{"compound": "Pd5Tl", "space_group": "C2/m", "method": "r²SCAN", "density [g/cm³]": 12.72, "energy above competing phases [meV/atom]": 37, "cohesive energy [eV/atom]": 3.89, "states at Fermi level [per eV per atom]": 0.91}
{"compound": "Sc2CrRu5B2", "space_group": "P4/mbm", "method": "r²SCAN", "unscreened plasma energy of free electrons [eV]": 3.44, "least unscreened plasma energy over polarisations [eV]": 2.40, "lowest plasmon [eV]": 21.76, "sunlight absorbed by an opaque piece [%]": 40, "daylight through a 10 nm film [%]": 15, "width of hyperbolic range [eV]": 0.00}
{"compound": "NaLa2TaO6", "space_group": "P21/c", "method": "r²SCAN", "hole mass (along b) [m_e]": 3.2, "hole mass (at 7° from c) [m_e]": 5.1, "hole mass (at 7° from the normal to the bc plane) [m_e]": 7.5}
{"compound": "amorphous Si90N10 at 2.528 g/cm³", "method": "r2SCAN+rVV10", "remark": "a learned potential made the glass; this method failed its lab check; its conductivities tend to be low", "Allen-Feldman thermal conductivity at 300 K [W/(m K)]": 0.759, "thermal diffusivity at 300 K [mm²/s]": 0.419}
{"compound": "BaVSe3", "space_group": "P21/m", "method": "r2SCAN+rVV10", "mean Bader charge (Ba) [e]": 1.50, "mean Bader charge (V) [e]": 1.40, "mean Bader charge (Se) [e]": -0.97}
{"compound": "tetragonal Si3Ge(210) [diamond structure (310)] covered by rhombohedral KSmS2(10-14)", "method": "r2SCAN+rVV10", "work of separation [J/m²]": 0.71, "shortest distance across [Å]": 2.24, "interface dipole [eV]": -1.14}
{"compound": "LaV2O6(IO3)", "space_group": "Pbcm", "system": "N_O center, 4d site at (0.46, 0.78, 0.25)", "method": "r2SCAN with HSE06 band edges", "remark": "further charges may be stable", "zero phonon line (electron capture at charge 0) [eV]": 2.30, "relaxation energy (electron capture at charge 0) [eV]": 0.96, "mean phonon energy (electron capture at charge 0) [meV]": 66, "lower bound on the Huang Rhys factor (electron capture at charge 0)": 14.5, "classical barrier to nonradiative capture (electron capture at charge 0) [eV]": 0.47, "emission peak if radiative (electron capture at charge 0) [eV]": 1.35}
{"compound": "BaSrAuSi3", "space_group": "Fmmm", "method": "r²SCAN", "elastic constant (C44) [GPa]": 37.7, "elastic constant (C55) [GPa]": 61.4, "elastic constant (C66) [GPa]": 32.8}